Computed values

MgTiNi₂ (space group Fm3̄m) by EAM (force field) → lowest optical phonon at the zone centre (negative if imaginary) 162.1 cm⁻¹
TiCoSb (space group P4/nmm) by LDA → lowest optical phonon at the zone centre (negative if imaginary) 85.05 cm⁻¹
Ti₂Sn₃S₇Se₃ (space group P3m1), +1.5% uniaxial strain along [11-20] by rVV10 → lowest optical phonon at the zone centre (negative if imaginary) 15.05 cm⁻¹
ZrW₂C (space group P6₃/mmc) by PET-OMat-S (machine-learned potential) → lowest optical phonon at the zone centre (negative if imaginary) 26.28 cm⁻¹
Zr₂Ta₂CN (space group P2/m) by SevenNet-0 (machine-learned potential) → lowest optical phonon at the zone centre (negative if imaginary) 98.43 cm⁻¹
Cd₃HgTe₄ (space group R3m), at 1 GPa by r²SCAN → lowest optical phonon at the zone centre (negative if imaginary) 18.64 cm⁻¹
GaIn4P2As3 (space group I-4m2) by LDA → lowest optical phonon at the zone centre (negative if imaginary) 43.37 cm⁻¹
Bi₃AlSe₆ (space group R3m) by PET-OMAD-S+D3(BJ) (machine-learned potential) → lowest optical phonon at the zone centre (negative if imaginary) 25.53 cm⁻¹
AgZn2AlTe4 (space group I-42m) by GGA-PBEsol → lowest optical phonon at the zone centre (negative if imaginary) 42.26 cm⁻¹
InGa₂AlN₂As₂ (space group Pm), on the lattice of InGa2AlN2P2 by r²SCAN → lowest optical phonon at the zone centre (negative if imaginary) 48.10 cm⁻¹
cinnabar-type CdTe, +1% uniaxial strain along [1-100] by PET-MAD-S 1.6+D3(BJ) (machine-learned potential) → lowest optical phonon at the zone centre (negative if imaginary) 24.20 cm⁻¹
Ba2SrZnS4 (space group Cmmm) by r²SCAN → lowest optical phonon at the zone centre (negative if imaginary) -128.8 cm⁻¹, mean electronic relative permittivity 5.090, long-wavelength refractive index (mean over directions) 2.256
SnPtO₄ (space group I4₁md) by HSE → lowest optical phonon at the zone centre (negative if imaginary) 90.31 cm⁻¹
scheelite LuVO₄, at 5 GPa by GGA-PBEsol → lowest optical phonon at the zone centre (negative if imaginary) 116.0 cm⁻¹
NaLiCuPS4 (space group I-4) by r2SCAN+D3(BJ) → lowest optical phonon at the zone centre (negative if imaginary) 73.05 cm⁻¹, mean electronic relative permittivity 5.151, long-wavelength refractive index (mean over directions) 2.270, birefringence (extraordinary less ordinary index) -0.007
Rb₂NiF₆ (space group Fm3̄m) by r²SCAN → lowest optical phonon at the zone centre (negative if imaginary) 88.50 cm⁻¹, mean lattice thermal conductivity at 300 K 1.478 W/(m K), mean lattice thermal conductivity at 300 K with a single isotope of each element 1.482 W/(m K)
Ni2AuIn (space group P4/mmm) by HSE → lowest optical phonon at the zone centre (negative if imaginary) 99.72 cm⁻¹
ZrTiSe₄ (space group P2/m) by r2SCAN+D3(BJ) → lowest optical phonon at the zone centre (negative if imaginary) -30.99 cm⁻¹
Sc₅N₄ (space group R3̄m) by rVV10 → lowest optical phonon at the zone centre (negative if imaginary) 93.31 cm⁻¹
CdZn₅SSe₅ (space group Cm), +3.6% shear strain between [001] and [010] by GGA-PBEsol → lowest optical phonon at the zone centre (negative if imaginary) 37.98 cm⁻¹
Y₄Ir₃Pd (space group P4/mmm) by GGA-PBEsol → lowest optical phonon at the zone centre (negative if imaginary) 74.09 cm⁻¹, resistivity from phonons at 300 K (in the basal plane) 12.23 μΩ cm, resistivity from phonons at 300 K (along c) 8.395 μΩ cm, electron-phonon coupling constant λ 0.200, electrons' mean free path at 300 K 15.41 nm
Ba₂Sr₂Ca₄Si₃Ge (space group I4mm) by r²SCAN → lowest optical phonon at the zone centre (negative if imaginary) 41.31 cm⁻¹
Pd₅ZnAs (space group P4/mmm) by vdW-DF3-opt1 → lowest optical phonon at the zone centre (negative if imaginary) 86.91 cm⁻¹
CuAlSe₂ (space group Pm), at 0.5 GPa by LDA → lowest optical phonon at the zone centre (negative if imaginary) 58.53 cm⁻¹